First-principles data

GaSiTe [P-3m1] by the study of doping limits (r²SCAN+rVV10, against HSE06's band edges) => E_CBM − E_pin for n-type doping 0.17 eV, p-type doping limit relative to the valence band maximum -0.77 eV
spinel MgY2Se4 by the study of doping limits (r²SCAN, against HSE06's band edges) => E_CBM − E_pin for n-type doping -0.74 eV, p-type doping limit relative to the valence band maximum 0.37 eV, lower of the two doping limits, each measured into the gap from its band edge -0.74 eV
ZnHg3Te4 [I-42m] by the study of doping limits (r²SCAN, against HSE06's band edges) => E_CBM − E_pin for n-type doping -0.50 eV, p-type doping limit relative to the valence band maximum -0.38 eV
AgCdInSe3 [Cm] by the study of doping limits (r²SCAN+rVV10, against HSE06's band edges) => E_CBM − E_pin for n-type doping -0.22 eV, p-type doping limit relative to the valence band maximum 0.21 eV